DFT results

At the Boltzmann equation in r2SCAN+rVV10 level, Hg2BeTe3 (Cmc21) shows a share of the lattice thermal conductivity that is tunnelling between modes at 300 K by the Boltzmann equation in r2SCAN of 11.65 %, a ratio of the best direction's lattice thermal conductivity to the worst's at 300 K by the Boltzmann equation in r2SCAN of 1.23, a lattice thermal conductivity in its worst direction at 300 K by the Boltzmann equation in r2SCAN of 0.64 W/(m K), a mean width of the phonons, as a share of their frequency, at 300 K by the Boltzmann equation in r2SCAN of 4.61 % and a mean lattice thermal conductivity in r2SCAN with dispersion forces at 300 K of 0.716 W/(m K).
According to LAK, CoCuGa₂Ni (P3m1) has an energy of formation of 0.0 eV/atom.
At the DFT (r2SCAN) level, Fe on the vanadium site (site 2 of 2) in Ir₃Pt₃V₂ (P-6m2) (substitution level 1/6) shows a spin polarisation near the Fermi level of 17.59 %, a net spin moment of the cell of 6.169 μB and a largest spin moment on one atom of 3.430 μB.
According to DFT (r2SCAN), NSn₂Y₄ (I4/mmm) has a calculated band gap of 0.0 eV.
According to DFT (r2SCAN), Mg3PtN (Pm-3m) has a shear modulus of 62.8 GPa, a Young's modulus of 158 GPa, a Poisson ratio of 0.25, a density of 6.48 g/cm³, a hydrostatic bulk modulus of 107 GPa and a universal anisotropy index of 0.00.
According to DFT (r2SCAN), B on Si's site next to P on Si's site in beta-Si3N4 (P63/m) (remark: some electrons of B_Si–P_Si(-4) may be the host's own; B_Si–P_Si(-4) may not be converged; some electrons of P_Si(-3) may be the host's own) has a binding energy (positive if they attract) (B_Si(-1) + P_Si(-3) → B_Si–P_Si(-4)) of -1.39 eV.
At the DFT (r2SCAN) level, CoGaIrNi (F-43m) shows a states at Fermi level with spin-orbit coupling of 0.49 per eV per atom.
At the DFT (r2SCAN) level, O₄SiSr₂ (Pna2₁) shows a net moment of 0.0 μB/atom.